Calculations on FeCo3 (space group I4/mmm) with r2SCAN+SOC yield a μ₀M_spin of 2.16 T.
With r2SCAN+SOC, we obtain for VNi14Sb (space group P4/mmm) a μ₀M_spin of 0.38 T.
With r2SCAN+SOC, we obtain for cubic Co3NiN (cobalt nickel nitride) (space group Pm-3m) a μ₀M_spin of 1.32 T.
Calculations on LaMg2CrN4 (space group Pmn21) with r2SCAN+SOC yield a μ₀M_spin of 0.11 T.
Calculations on orthorhombic La-Co compound La2Co3 (space group Fdd2) with r2SCAN+SOC yield a μ₀M_spin of 0.35 T.
Calculations on tetragonal Rh-Pt-Ag compound RhPt6Ag (space group P4/mmm) with r2SCAN+SOC yield a μ₀M_spin of 0.29 T.
Calculations on trigonal Ba2CuZnO2Se2 (space group P3m1) with r2SCAN+SOC yield a μ₀M_spin of 0.05 T.
Calculations on tetragonal Ti2CrMn5B2 (titanium chromium manganese boride) (space group P4/mbm) with r2SCAN+SOC yield a μ₀M_spin of 0.64 T.